DFT results

With PET-OMAD-S (machine-learned potential), we obtain for CuAgHgSnS<sub>2</sub>Se<sub>2</sub> in P1, triclinic a unit cell volume of 381.0 Å³, a number of atoms in the cell of 16 and a volume per atom of 23.81 Å³.